First-principles data

[r²SCAN] Pt5Cu5B2 in F-43m: stiffness coefficient c11 = 286 GPa, stiffness coefficient c12 = 189 GPa, stiffness coefficient c44 = 52.3 GPa
[r²SCAN] Y2HfO5 in Cmcm: stiffness coefficient c11 = 237 GPa, stiffness coefficient c12 = 122 GPa, stiffness coefficient c13 = 91.2 GPa, stiffness coefficient c22 = 269 GPa, stiffness coefficient c23 = 92.5 GPa, stiffness coefficient c33 = 265 GPa
[r²SCAN] Fe2VS4 in Cm: stiffness coefficient c44 = 45.0 GPa, stiffness coefficient c55 = 45.4 GPa, stiffness coefficient c66 = 35.9 GPa, stiffness coefficient c15 = 2.4 GPa, stiffness coefficient c25 = 10.5 GPa, stiffness coefficient c35 = 8.9 GPa
[r²SCAN] Ta2O3(SeO3)2 in P2_1/c: stiffness coefficient c11 = 112 GPa, stiffness coefficient c12 = 42.7 GPa, stiffness coefficient c13 = 41.4 GPa, stiffness coefficient c22 = 94.6 GPa, stiffness coefficient c23 = 51.0 GPa, stiffness coefficient c33 = 113 GPa
[r2SCAN+rVV10] Ba2GaAsTe5 in Pnma: stiffness coefficient c44 = 26.3 GPa, stiffness coefficient c55 = 12.1 GPa, stiffness coefficient c66 = 11.7 GPa
[r2SCAN+rVV10] Cs3BAs2 in C2/c: stiffness coefficient c44 = 8.3 GPa, stiffness coefficient c55 = 7.9 GPa, stiffness coefficient c66 = 6.7 GPa, stiffness coefficient c15 = -3.0 GPa, stiffness coefficient c25 = 1.8 GPa, stiffness coefficient c35 = 0.8 GPa
[r²SCAN] Ca6Au3Ge5 in Cm: stiffness coefficient c11 = 98.4 GPa, stiffness coefficient c12 = 39.1 GPa, stiffness coefficient c13 = 34.7 GPa, stiffness coefficient c22 = 111 GPa, stiffness coefficient c23 = 38.3 GPa, stiffness coefficient c33 = 106 GPa
[r2SCAN+rVV10] CdI2-type IrTe2: stiffness coefficient c11 = 134 GPa, stiffness coefficient c12 = 78.1 GPa, stiffness coefficient c13 = 34.7 GPa, stiffness coefficient c33 = 67.6 GPa, stiffness coefficient c44 = 25.8 GPa, stiffness coefficient c14 = -9.5 GPa
[r²SCAN] CuAuS in Cmcm: stiffness coefficient c11 = 135 GPa, stiffness coefficient c12 = 54.7 GPa, stiffness coefficient c13 = 42.5 GPa, stiffness coefficient c22 = 85.1 GPa, stiffness coefficient c23 = 68.4 GPa, stiffness coefficient c33 = 77.3 GPa
[r²SCAN] SrMg3Au2 in P6/mmm: stiffness coefficient c11 = 79.6 GPa, stiffness coefficient c12 = 36.3 GPa, stiffness coefficient c13 = 45.9 GPa, stiffness coefficient c33 = 89.6 GPa, stiffness coefficient c44 = 28.7 GPa
[r²SCAN] TiWB4 in Immm: stiffness coefficient c44 = 223 GPa, stiffness coefficient c55 = 224 GPa, stiffness coefficient c66 = 263 GPa
[r²SCAN] Ca3IrC4 in C2/m: stiffness coefficient c44 = 35.4 GPa, stiffness coefficient c55 = 53.6 GPa, stiffness coefficient c66 = 19.3 GPa, stiffness coefficient c15 = -43.0 GPa, stiffness coefficient c25 = 14.1 GPa, stiffness coefficient c35 = 13.6 GPa
[r2SCAN+rVV10] La2Te2S in Ibam: stiffness coefficient c44 = 15.5 GPa, stiffness coefficient c55 = 24.1 GPa, stiffness coefficient c66 = 11.3 GPa
[r2SCAN+U] ZnFeO3 in P-1: stiffness coefficient c11 = 291 GPa, stiffness coefficient c12 = 142 GPa, stiffness coefficient c13 = 107 GPa, stiffness coefficient c22 = 290 GPa, stiffness coefficient c23 = 113 GPa, stiffness coefficient c33 = 245 GPa
[r²SCAN] MgAg6Al5 in Cmmm: stiffness coefficient c44 = 15.6 GPa, stiffness coefficient c55 = 16.7 GPa, stiffness coefficient c66 = 23.1 GPa
[r2SCAN+rVV10] C14H9ClN2O2S in P-1: stiffness coefficient c45 = 2.5 GPa, stiffness coefficient c46 = -1.2 GPa, stiffness coefficient c56 = -2.0 GPa